Simulation summary

LaNi₂ (110) (Fd3̄m) on a Ti₅Si₃ (101̄0) (P6₃/mcm) substrate by r²SCAN+rVV10 → work of separation 3.87 J/m², shortest distance across 2.21 Å, contact potential -1.20 eV
SrSe (100) (Fm3̄m) on a PbTe (100) (Fm3̄m) substrate by r²SCAN+rVV10 → work of separation 0.785 J/m², shortest distance across 3.16 Å, interface dipole -0.948 eV
RbHoS₂ (101̄1) (R3̄m) on a Si (100) (Fd3̄m) substrate by r²SCAN+rVV10 → work of separation 0.954 J/m², shortest distance across 2.21 Å, interface dipole -2.38 eV
film of Au (111) on WSi₂ (101) (molybdenum disilicide structure) by r²SCAN+rVV10 → work of separation 2.76 J/m², work of adhesion (at most twice the metal's surface energy) 2.45 J/m², contact angle 0 degrees, spacing 1.92 Å
F-43m SiGe(110) on I41/amd TiO2(112) by r²SCAN+rVV10 → work of separation 1.19 J/m², shortest distance across 1.65 Å, interface dipole -0.31 eV
Ni₂Si (100) (Pnma) on a Sb₂S₃ (101) (Pnma) substrate by r²SCAN+rVV10 (remark: this method failed a lab check: work of separation) → work of separation 1.78 J/m²
Lu₂WO₆ (001) (P2/c) on a ZrS₃ (001) (P2₁/m) substrate by r²SCAN+rVV10 → work of separation 0.38 J/m², shortest distance across 2.81 Å, interface dipole 0.41 eV
Nb₃Pt (111) (Pm3̄n) on a Co₂MnSn (111) (Fm3̄m) substrate by r²SCAN+rVV10 → work of separation 5.91 J/m², shortest distance across 2.43 Å, contact potential -0.206 eV
BaZnF₄ (010) (Cmc2₁) on a Zn₂SnO₄ (010) (Imma) [spinel (110)] substrate by r²SCAN+rVV10 → work of separation 1.25 J/m², shortest distance across 2.20 Å, interface dipole -1.58 eV
ZnSnSb₂ (110) (I4̄2d) on an YF₃ (010) (Pnma) substrate by r²SCAN+rVV10 → work of separation 0.293 J/m², shortest distance across 2.61 Å, interface dipole -0.0161 eV
BeO (112̄0) (P6₃mc) on a SiO₂ (011̄1) (P3₂21) substrate by r²SCAN+rVV10 → work of separation 0.907 J/m², shortest distance across 1.48 Å, interface dipole -0.967 eV
Ge₃N₄ (101̄0) (P31c) on a CdS (110) (F4̄3m) substrate by r²SCAN+rVV10 → work of separation 1.38 J/m², shortest distance across 2.18 Å, interface dipole -0.237 eV
BeO (112̄0) (P6₃mc) on a NdPdBi (110) (F4̄3m) substrate by r²SCAN+rVV10 → work of separation 0.660 J/m², shortest distance across 2.59 Å, interface dipole -0.305 eV
Sr₂Ta₂O₇ (010) (Cmcm) on a CoF₂ (100) (P4₂/mnm) substrate by r²SCAN+rVV10 → work of separation 0.892 J/m², shortest distance across 2.07 Å, interface dipole -1.42 eV
WSi₂ (001) (I4/mmm) on a PtS (101) (P4₂/mmc) substrate by r²SCAN+rVV10 (remark: this method failed a lab check: work of separation) → work of separation 2.50 J/m²
Pm-3m NdHg(110) on Im-3m Ta(110) by r²SCAN+rVV10 → work of separation 2.85 J/m², shortest distance across 2.93 Å, contact potential -1.52 eV
ScNi₂ (111) (Fd3̄m) on a BN (0001) (P6₃/mmc) substrate by r²SCAN+rVV10 (remark: this method failed a lab check: work of separation) → work of separation 0.86 J/m²
Fm-3m Au(111) on Fm-3m Cs2PtCl6(111), fit 2 by r²SCAN+rVV10 (remark: this method failed a lab check: work of separation) → work of separation 0.410 J/m²
Ccce AuSn4(010) on Pm-3m Mg3NF3(100) by r²SCAN+rVV10 (remark: this method failed a lab check: work of separation) → work of separation 0.60 J/m²
Fm-3m CaF2(110) on Pa-3 SrN2O6(110) by r²SCAN+rVV10 → work of separation 0.51 J/m², shortest distance across 2.28 Å, interface dipole -1.30 eV
LaAlO₃ (101̄1) (R3̄c) on a WS₂ (0001) (P6₃/mmc) substrate, coincidence cell 2 by r²SCAN+rVV10 → work of separation 0.400 J/m², shortest distance across 2.96 Å, interface dipole 0.0258 eV
CaI₂ (0001) (P3̄m1) on a ZrSe₂ (0001) (P3̄m1) substrate by r²SCAN+rVV10 → work of separation 0.191 J/m², shortest distance across 3.66 Å, interface dipole -0.0842 eV
film of Sb (0001) on Ta₂C (011̄1) (anti-CdI2 structure) by r²SCAN+rVV10 → work of separation 1.41 J/m², contact angle 0 degrees, spacing 2.31 Å
Ag (100) (Fm3̄m) on a CoSi (100) (P2₁3) substrate by r²SCAN+rVV10 → work of separation 2.18 J/m², shortest distance across 2.45 Å, contact potential -0.33 eV